DFT results

When rhombohedral LiPb (11-20) on a M'-type GdTaO₄ (001) substrate, coincidence cell 3 is calculated with r2SCAN+rVV10 with HSE06 band edges (remark: this method failed a lab check: a barrier's change between two metals on one substrate; 4f levels left out), the n-type barrier height is 0.875 eV and the p-type barrier height is 4.73 eV.

When RbNaTiO3 in C2/c (at 600 K) is calculated with r²SCAN, the median speed of heat-carrying phonons along the highest-κ direction is 3.2 km s⁻¹ and the median relaxation time τ of the heat carriers in the direction of maximum thermal conductivity is 0.51 ps.

When C24H38Br2NiO2P2 in P-1 is calculated with r2SCAN+rVV10, the enthalpy of formation is -0.20 eV per atom.

When BaGa₁₂Zn₆ in R-3m is calculated with r²SCAN, the average Ba Bader charge is 1.28 e, the average Zn Bader charge is -0.06 e and the average Ga Bader charge is -0.08 e.

We ran r2SCAN+rVV10 on K₃S₆ScU₂ in C2/m and found that its enthalpy of formation is -1.85 eV per atom.

We ran r²SCAN on ordered W₀.₂₅Mo₀.₇₅ (100) in C2/m (outermost layer WMo₃, subsurface WMo₃) and found that its outward relaxation of surface Mo atoms relative to the slab center is -0.08 angstrom and its outward relaxation of surface W atoms relative to the slab center is -0.09 angstrom.

We ran r²SCAN on AgPt₄Sn₃Sr₂ in P-4m2 and found that its average Bader volume of Sr is 19.1 Å³, its average Bader volume of Pt is 26.8 Å³, its average Bader volume of Ag is 20.0 Å³ and its average Bader volume of Sn is 20.9 Å³.

When CdO₃Zn₂ in P3m1 is calculated with optB88-vdW (remark: doubtful: the gap is so narrow that the bands may be crossed or inverted), the theoretical minimum direct band gap is 0.067 eV.

When electrons in Sc2Rh5GeB2 in P4/mbm is calculated with r2SCAN+SOC (remark: The undoped crystal's own electrons and holes change the coefficient by 10 μV/K or more up to 10²¹ per cm³ at 300 K, up to 10²¹ at 600 K and up to 10²¹ at 900 K, and the second set's often at heavier doping and lower temperature too. Those values hang on the overlap, and on giving electrons and holes the same relaxation time. r2SCAN can close a real gap. HSE06 gives these bands no gap), the Seebeck coefficient at 300 K and a carrier concentration of 1e+18 cm⁻³ is -13 uV/K, the Seebeck coefficient at 300 K and a carrier concentration of 1e+19 cm⁻³ is -13 uV/K, the Seebeck coefficient at 300 K and a carrier concentration of 1e+20 cm⁻³ is -13 uV/K and the Seebeck coefficient at 300 K and a carrier concentration of 1e+21 cm⁻³ is -11 uV/K.

When amorphous hafnium zirconium oxynitride (Hf₀.₆₂Zr₀.₃₈O₀.₈₅₈N₀.₇₆₁) is calculated with r2SCAN+rVV10 (remark: a learned potential made the glass), the density d is 8.34 g/cm^3.

When LiTl2US4 in P2/m is calculated with r²SCAN, the electron effective mass along a direction 6° from [100] is 6.3 m₀, the electron effective mass along a direction 6° from the reciprocal axis c* is 8.8 m₀ and the electron effective mass me* along the b direction is 9.3 m₀.

When F₅LiTl₄ in I4/m is calculated with r²SCAN, the me* in the ab plane is 0.36 m₀ and the electron mass parallel to the c-axis is 0.65 m₀.

When MgHfCu2 in Fm-3m is calculated with r²SCAN, the reflectivity for light of wavelength 450 nm is 42 %, the reflectivity for light of wavelength 550 nm is 38 %, the reflectivity for light of wavelength 633 nm is 50 % and the reflectivity for light of wavelength 650 nm is 54 %.

We ran r2SCAN+U on Cs₂F₆MgV in Fm-3m and found that its theoretical lowest direct bandgap is 3.68 eV.

We ran HSE06 on Zn3Sc2Os in P4/mmm (on the lattice of Mg3Sc2Os) (remark: without LO-TO splitting) and found that its top zone-centre optical mode is 282 1/cm.

When CsS₂Sb in P2₁/c is calculated with MS2, the enthalpy of formation is -0.81 eV per atom.